First-principles data

Be2 S3 Zn1 [Cc, monoclinic] was studied in optB86b-vdW, where its conventional cell volume (Z = 4) equals 384.4 Å³.
Within PET-OMat-S (machine-learned potential), Se4 Ta2 V1 [C2/m, monoclinic] is found to have a unit-cell volume (Z = 2) of 274.3 Å³ and a volume per atom of 19.59 Å³.
Within r2SCAN, AlH$_{3}$ (alane) [R-3c, rhombohedral] is found to have a conventional cell volume (hexagonal axes, 24 atoms) of 199.9 Å³.
Within HISS, Co4 Mg1 Zn1 Zr2 [Amm2, orthorhombic] is found to have a volume of the unit cell of 220.3 Å³, a number of formula units Z of 2 and a volume per atom of 13.77 Å³.
WF$_{4}$ (tungsten tetrafluoride) [P-1, triclinic] was studied in r2SCAN, where its conventional cell volume equals 134.8 Å³ and its number of atoms in the cell equals 10.
Within r2SCAN, W2ReC3 [R32] is found to have a unit cell volume (hexagonal axes) of 184.3 Å³ and a number of formula units Z of 3.
Within PBE, Mg3 S2 Sn2 [R-3m, rhombohedral] is found to have a unit cell volume (hexagonal axes, 21 atoms) of 489.3 Å³ and a volume per atom of 23.30 Å³.
Within r²SCANh, Au$_{2}$O$_{3}$ (auric oxide) [Fdd2, orthorhombic] is found to have a unit cell volume of 524.8 Å³ and a number of formula units Z of 8.
O8 Se2 Sn1 Tl2 [R-3m, rhombohedral] was studied in TM, where its volume of the unit cell (hexagonal axes, Z = 3) equals 616.0 Å³.
Within PET-OMat-S (machine-learned potential), Cd1 Mo2 O8 Zn1 [P2, monoclinic] is found to have a unit cell volume of 147.0 Å³ and a number of formula units Z of 1.
Within MACE-MPA-0 (machine-learned potential), Ge2 Se1 Te1 [Pm, monoclinic] is found to have a volume of the conventional unit cell of 104.6 Å³ and a number of formula units Z of 1.
Within HSE06, Cd3 Hg2 S8 Zn3 [P3m1, trigonal] is found to have a conventional cell volume (16 atoms) of 375.7 Å³ and a volume per atom of 23.48 Å³.